Q: What does r²SCAN+U give for AlUTiO₆ [P3̄1c]?
A: The E_above_hull is 5 meV/atom and the density is 6.73 g/cm³.

Task: estimate the DFT (r2SCAN) result for Y₆AgGa₅ [Cmmm].
Answer: reflectivity for light of wavelength 450 nm 58 %, reflectivity for light of wavelength 550 nm 58 %, reflectivity for light of wavelength 633 nm 59 % and reflectivity for light of wavelength 650 nm 59 %

Task: estimate the r²SCAN+rVV10 result for Pt₂S₃ (platinum sesquisulfide) [R3̄m].
Answer: vibrational contribution to the free energy at 50 K 43 meV/atom, vibrational contribution to the free energy at 100 K 41 meV/atom, vibrational contribution to the free energy at 200 K 27 meV/atom, vibrational contribution to the free energy at 298 K 4 meV/atom, vibrational contribution to the free energy at 600 K -107 meV/atom and vibrational contribution to the free energy at 1000 K -313 meV/atom

Q: What does DFT-PBEsol give for a V(In)⁰ center in Hf₃InN [Cmcm] (periodic cell with 30 atoms)?
A: The DOS near E_F (about ±0.4 eV) is 0.560 states/eV per atom.

Task: estimate the r²SCAN+rVV10 result for Mg₄Te₃Se [I4̄2m].
Answer: bulk modulus B 41 GPa

Q: What does r²SCAN+U give for the (0 0 1) surface of BaW₂O₆ [C2/m] (half a plane of Ba termination above 3 O, from the bulk band edges)?
A: The surface ionisation energy is 2.44 eV.

Task: estimate the r²SCAN+rVV10 result for Na3PuCl8 [P2].
Answer: DOS effective mass m_d* of the conduction band 17 m0, CB effective density of states at 300 K 1.8e+21 cm⁻³, spacing of the two lowest conduction bands in the spin channel of the CBM 0.35 eV, hole effective mass 18 m0, density-of-states mass m_d* for holes 10 m0 and effective valence band density of states (300 K) 8e+20 cm⁻³

Task: estimate the DFT (LDA) result for the (101̄1) surface of PtAg₂ [P3̄m1] (film 9.2 angstroms in thickness) (remark: doubtful).
Answer: DOS near E_F (about ±0.2 eV) 0.424 states/eV per atom